{"formula": "Sc2In3NpSe6", "sg": "C2/m", "xc": "r2SCAN+rVV10", "total spin moment [μB per formula unit]": 0.00}
{"formula": "tetragonal MnNb2O6 (manganese(II) niobate)", "sg": "No. 136", "xc": "HSE06", "remark": "other calculations of this phase find no net moment", "total spin moment [μB per formula unit]": 5.00}